{"formula": "Na4Sr3As4", "sg": "Immm", "xc": "r²SCAN+rVV10", "nearest neighbours (As–As) [Å]": 2.53, "nearest neighbours (Na–As) [Å]": 2.86, "nearest neighbours (Sr–As) [Å]": 3.25}
{"formula": "SrSn2Te3", "sg": "P-3m1", "xc": "r²SCAN+rVV10", "nearest neighbours (Sn–Te) [Å]": 3.19, "nearest neighbours (Sr–Te) [Å]": 3.31}